At the r2SCAN level, Mn3FeAg2Al6 [I4mm] (remark: doubtful: the cell isn't fully relaxed; another spin order may be lower) shows a net magnetic moment per f.u. of 10.55 μB.

At the r²SCAN+U+rVV10 level, CrNbO5 [P-1] (remark: the magnetic order is undecided) shows a net magnetic moment per f.u. of 1.00 μB.

At the r2SCAN level, LiLuW2O8 [I-4] shows a net magnetic moment per f.u. of 0.00 μB.

According to PBE+D3(BJ), TiReSe4 [P-6m2] (remark: another spin order may be lower) has a net magnetic moment per f.u. of 0.55 μB.

At the r2SCAN level, Ba2AgF8 [Immm] shows a net magnetic moment per f.u. of 0.00 μB.

According to HSE06, SrNb2Sb2O9 [I4/mmm] has a net magnetic moment per f.u. of 0.00 μB.

At the r2SCAN level, MgSiO3 [Pbcn] shows a net magnetic moment per f.u. of 0.00 μB.

According to r2SCAN, ScCoNi2C [P4/mmm] has a net magnetic moment per f.u. of 1.79 μB.

According to vdW-DF2, CrRuBr6 [C2/m] (remark: another spin order may be lower) has a net magnetic moment per f.u. of 4.66 μB.

According to PBE0, FeB-type LaSi has a net magnetic moment per f.u. of 0.00 μB.

According to HSE06, β-FeB [Pnma] has a net magnetic moment per f.u. of 2.9 μB.

According to r2SCAN, Os4ZnAl6Si [P21] has a net magnetic moment per f.u. of 0.00 μB.

According to r2SCAN, YPtGe [Pnma] has a net magnetic moment per f.u. of 0.00 μB.

At the HSE06 level, Mn2GeWO6 [P21/c] shows a net magnetic moment per f.u. of 8.0 μB.

According to r2SCAN, EuTa3Se6 [P6322] has a net magnetic moment per f.u. of 6.76 μB.

According to LDA, Co4Ni [I4/m] has a net magnetic moment per f.u. of 6.93 μB.